Q: What does r2SCAN+rVV10 give for rubidium sodium plutonium chloride (RbNaPuCl₆) [P3̄1c, No. 163]?
A: The bulk over shear modulus is 2.84, the longitudinal sound speed is 2.37 km/s, the transverse sound speed is 1.16 km/s, the mean sound speed is 1.30 km/s, the Debye temperature is 122 K and the minimum lattice thermal conductivity is 0.26 W/(m K).